crystal & space group & method & remark & formation enthalpy [eV/atom] & lab value \\
\hline
rhombohedral Ta2GaC & R3m, #160 & PET-OMAD-S (machine-learned potential) & - & -0.57 & - \\
orthorhombic EuPtSb & Pnma, #62 & DFT (r2SCAN) & - & -1.14 & - \\
tetragonal TiPtCu & I4mm, #107 & DFT (r2SCAN) & - & -0.68 & - \\
trigonal Cu5V2O10 & P-3m1, #164 & r2SCAN+U & - & -1.41 & - \\
triclinic Mg15HgZn8Se16S8 & P1, #1 & r2SCANh & - & -1.29 & - \\
tetragonal CsLi2Cl3 & P-4m2, #115 & DFT (PBEsol) & - & -1.90 & - \\
Zr4GaC2P & P-6m2 & SCAN & doubtful: it includes the strain energy of another functional's geometry & -1.05 & - \\
cubic LaPtCu4 & F-43m, #216 & DFT (r2SCAN) & - & -0.31 & - \\
cubic TlCu6O8I & Fm-3m, #225 & DFT (r2SCAN) & - & -0.73 & - \\
Ba2In7Ge & P-4m2 & DFT (r2SCAN) & - & -0.47 & - \\
monoclinic GaSnNO4 & Pc, #7 & r2SCAN+rVV10 & - & -1.61 & - \\
tetragonal NiPd2Pt & P4/mmm, #123 & DFT (r2SCAN) & - & -0.03 & - \\
tetragonal Pd3Al & I4/mmm, #139 & r2SCAN+rVV10 & doubtful: it includes the strain energy of another functional's geometry & -0.61 & - \\
triclinic Pd12P11S13 & P1, #1 & DFT (r2SCAN) & - & -0.47 & - \\
monoclinic BaU2S5 & P21/c, #14 & DFT (r2SCAN) & - & -2.04 & - \\
hexagonal BaY3(O2)F9 & P-6m2, #187 & r2SCAN+rVV10 & - & -4.00 & - \\
tetragonal Cd3SnTe4 & I-42m, #121 & DFT (PBEsol) & - & -0.24 & - \\
monoclinic C7H6MnN4O2 & P21/c, #14 & r2SCAN+rVV10 & - & -0.27 & - \\
cubic Fe2O3 & Ia-3, #206 & r2SCAN+U & - & -1.66 & Fe2O3 (hematite, R-3c): formation enthalpy = -196.5 kcal/mol (298 K) \\
Pt2ScInTe5 & I4/mcm & r2SCAN+rVV10 & - & -0.44 & - \\
monoclinic NaLiPdZnO4 & P2/m, #10 & MACE-MPA-0 (machine-learned potential) & - & -1.29 & - \\
CrRh5 & P4/mmm & PET-OMat-S (machine-learned potential) & - & -0.04 & - \\
cubic Ca8N4Se & F-43m, #216 & WC & doubtful: it includes the strain energy of another functional's geometry & -1.18 & - \\
Rb3Er3PaS8 & R-3m & r2SCAN+rVV10 & - & -2.12 & - \\
hexagonal Hf2CP & P63/mmc, #194 & DFT (r2SCAN) & - & -1.24 & - \\
orthorhombic Na3Br2Cl & Cmcm, #63 & DFT (r2SCAN) & - & -1.93 & - \\
tetragonal Ti2Ta2AgCu5 & P4mm, #99 & DFT (r2SCAN) & - & 0.05 & - \\
HfAgSn2 & I4/mmm & DFT (r2SCAN) & - & -0.01 & - \\
BeTe & F-43m & r2SCAN+rVV10 & - & -0.46 & - \\
tetragonal Ca2NiCuN & P4/mmm, #123 & DFT (r2SCAN) & - & -0.44 & - \\
tetragonal Sr3Sc2O5Te & P4/mmm, #123 & rSCAN & - & -3.25 & - \\
Sr3P6O6N8 & P-3 & DFT (r2SCAN) & - & -1.78 & - \\